compound	symmetry	system	functional	theoretical VBM–CBM gap [eV]
tetragonal TaVIr2	P4/mmm	1 + 1 superlattice	DFT-HSE06	0.00
tetragonal ZrMnGe	P4/nmm	-	DFT-r2SCAN	0.00
monoclinic WV2MoSe8	Cm	-1.6% biaxial strain in the (100) plane	vdW-DF-cx	0.00
monoclinic NiPd6Sb	C2/m	-	DFT-r2SCAN	0.00
Ca4Bi1.467Sb0.533O	I4/mmm	random solid solution	DFT-HSE06	1.45
orthorhombic KLiPuSe3	Cmcm	-	DFT-HSE06	1.03
In3PO4	P63	-	DFT-HSE06	1.18
CaV0.25Mo0.75O3	Pnma	random alloy	DFT-HSE06	1.28
La2PdPtZn	P21/m	-	DFT-r2SCAN	0.00
cubic VTaMnGe	F-43m	-	PBEsol+DMFT	0.00
triclinic Cu4Al20TeS31	P1	-	DFT-HSE06	2.73
monoclinic NaLi3Zr2S6	C2/m	-	DFT-HSE06	2.08